Ti3Fe2Co in Cm | PBEsol+DMFT | γ: 51.168 mJ/(mol K²)